Calculated properties

formula & space group & functional & result \\
\hline
Ca$_2$Pt$_4$InGe$_3$ & P-4m2 & r²SCAN & interband ε2 (3 eV) 5.9; interband ε2 (5 eV) 6.5 \\
SrPd$_2$Al$_9$ & P6/mmm & r²SCAN & interband ε2 (0.5 eV) 72; interband ε2 (0.75 eV) 35; interband ε2 (1 eV) 25; interband ε2 (1.25 eV) 26; interband ε2 (1.5 eV) 34; interband ε2 (2 eV) 42 \\
ScNiRh & Imma & r²SCAN & interband ε2 (0.5 eV) 80; interband ε2 (0.75 eV) 64; interband ε2 (1 eV) 47; interband ε2 (1.25 eV) 41; interband ε2 (1.5 eV) 36; interband ε2 (2 eV) 29 \\
Pt$_2$RhAl & Cmmm & r²SCAN & interband ε2 (3 eV) 14; interband ε2 (5 eV) 7.1 \\
YPdZnGa$_2$ & I-4m2 & r²SCAN & interband ε2 (0.5 eV) 62; interband ε2 (0.75 eV) 34; interband ε2 (1 eV) 29; interband ε2 (1.25 eV) 20; interband ε2 (1.5 eV) 13; interband ε2 (2 eV) 7.5 \\
Ti$_2$ZnN MAX phase & - & r²SCAN & interband ε2 (0.5 eV) 21; interband ε2 (0.75 eV) 30; interband ε2 (1 eV) 40; interband ε2 (1.25 eV) 27; interband ε2 (1.5 eV) 24; interband ε2 (2 eV) 17 \\
Nb$_6$RuAl & Pm-3 & r²SCAN & interband ε2 (0.5 eV) 111; interband ε2 (0.75 eV) 83; interband ε2 (1 eV) 63; interband ε2 (1.25 eV) 61; interband ε2 (1.5 eV) 57; interband ε2 (2 eV) 33 \\
CaRh$_3$ZnSi & P-6m2 & r²SCAN & interband ε2 (0.5 eV) 46; interband ε2 (0.75 eV) 46; interband ε2 (1 eV) 45; interband ε2 (1.25 eV) 32; interband ε2 (1.5 eV) 19; interband ε2 (2 eV) 13 \\